DFT results

compound	space group	theory	remark	result
Hf2MnSe3S3	Cm	rVV10	another spin order may be lower	total magnetic moment 3.00 μB per formula unit
MnCoAs	Pmm2	DFT (LDA)	another spin order may be lower	M$_{tot}$ per f.u. 2.89 Bohr magnetons
rhombohedral Ta$_4$C$_3$SCl	R3m	DFT (PBEsol)	-	magnetic moment 0.00 μB per formula unit
tetragonal Na$_2$Li$_3$Mn$_3$O$_8$	P$\bar{4}$	r2SCAN+U	the magnetic order is undecided	M$_{tot}$ per f.u. 2.00 Bohr magnetons
monoclinic K$_4$U$_3$PuO$_{12}$	C2/m	r2SCAN+U	-	total spin moment 0.00 μB per formula unit
ZrMnZn3Hg	R3m	HSE12s	another spin order may be lower	net moment 2.85 μB/formula unit
tetragonal CaCo$_2$As$_2$	P4/nmm	HISS	other calculations of this phase find no net moment	net moment 1.09 μB/formula unit
orthorhombic WNiIrCo	Ama2	DFT (PBEsol)	-	M$_{tot}$ per f.u. 0.35 Bohr magnetons
Ti3Pd8In5	Pm-3m	DFT (r2SCAN)	-	magnetic moment 0.00 μB/formula unit
rhombohedral GeAs	R3m	DFT (r2SCAN)	-	magnetic moment per formula unit 0.00 μB
orthorhombic Ti$_4$CoIr	Cmmm	DFT (r2SCAN)	the magnetic order is undecided	magnetic moment 0.00 μB per formula unit
tetragonal CsFe$_2$Ni$_4$Se$_2$	P4/mmm	DFT (PBE)	-	total spin moment per formula unit 0.00 μB
triclinic RbMnSn$_2$Br$_8$	P$\bar{1}$	r2SCAN+U+rVV10	-	net moment per formula unit 0.00 μB
cubic Ba$_2$PdBi	Fm$\bar{3}$m	r2SCAN+rVV10	-	total spin moment 0.00 μB/formula unit
VO2F·H2O	P1	r2SCAN+rVV10	-	total spin moment per formula unit 0.00 μB
orthorhombic SnVF$_5$	Ima2	r2SCAN+U	-	magnetic moment per formula unit 0.00 μB
orthorhombic BaNb$_2$O$_4$	Pbcn	DFT (r2SCAN)	-	total magnetic moment 0.00 μB per formula unit
trigonal Co$_5$Cu$_4$Ge$_2$Sb	P3m1	DFT (r2SCAN)	another spin order may be lower	magnetic moment 6.49 μB/formula unit
half-Heusler NbCoGe	-	DFT (r2SCAN)	-	total spin moment 0.00 μB/formula unit
Ca2Ti2O5Cl2	I4/mmm	rev-vdW-DF2	-	total spin moment 0.00 μB per formula unit
hexagonal KBa$_6$Ag$_3$Te$_{14}$	P6$_3$/mcm	r2SCAN+rVV10	-	net magnetic moment 0.00 μB per formula unit
orthorhombic Rb$_2$NiCrS$_4$	Fddd	r2SCAN+rVV10	-	total magnetic moment 0.00 μB per formula unit
rhombohedral CsPd$_3$PbS$_2$	R$\bar{3}$m	DFT (r2SCAN)	-	total magnetic moment per formula unit 0.8 μB
tetragonal Cs$_2$CrF$_5$	P4/mmm	hybrid DFT (HSE06)	-	net magnetic moment 0.00 μB per formula unit
orthorhombic TiNb$_4$In	Cmmm	DFT (r2SCAN)	the magnetic order is undecided	net magnetic moment 0.00 μB per formula unit
TiCrCo4	F-43m	DFT (PBEsol)	another spin order may be lower	net moment 6.91 μB/formula unit
Mg2Sn3Se6S2	P213	r2SCAN+rVV10	-	magnetic moment per formula unit 0.00 μB
tetragonal CrAs	I4$_1$md	DFT (r2SCAN)	another spin order may be lower	magnetic moment 3.00 μB/formula unit
Ba2PtHfO6	Fm-3m	HSEsol	-	net moment 0.00 μB/formula unit
tetragonal CoNi$_2$Ga	P4/mmm	SCAN+rVV10	-	magnetic moment 2.13 μB/formula unit
tetragonal EuGe$_2$	I4/mmm	hybrid DFT (HSE06)	another spin order may be lower	total magnetic moment per formula unit 7.01 μB
tetragonal Sc$_4$Fe$_3$Al$_{16}$	P4/mmm	DFT (r2SCAN)	-	magnetic moment per formula unit 0.00 μB